First-principles data

PBEsol+U predicts that F6Mn2Pb (#162) has a magnetic moment of 1.11 μB per atom. r²SCAN predicts that KLi2As (Pmmn) has a Frohlich constant for electrons of 1.19, an electron polaron stabilization energy of 27 meV, a polaronic electron mass of 0.33 m_0, a Fröhlich coupling constant α for holes of 2.01, a hole polaron stabilization energy of 45 meV and a h⁺ polaron eff. mass of 0.93 m_0.